Computed values

Calculations on Be8CoIrAl2 in P-4m2 with PET-MAD-S 1.6 (machine-learned potential) yield a conventional cell volume of 217.4 Å³ and a number of atoms in the cell of 24. Calculations on the Pt-Bi compound Pt₂Bi₃ in R3̄c with DFT-r2SCAN yield a conventional cell volume (hexagonal axes, 30 atoms) of 780.3 Å³ and a volume per atom of 26.01 Å³. Calculations on C₄H₁₇MnN₃O₁₀S in P1̄ with r²SCAN+U+rVV10 yield a conventional cell volume (72 atoms) of 665.3 Å³ and a volume per atom of 9.240 Å³. Calculations on iron vanadate (FeVO₄) in Immm with CHGNet 0.3.0 (machine-learned potential) yield a conventional cell volume of 124.4 Å³ and a number of atoms in the cell of 12.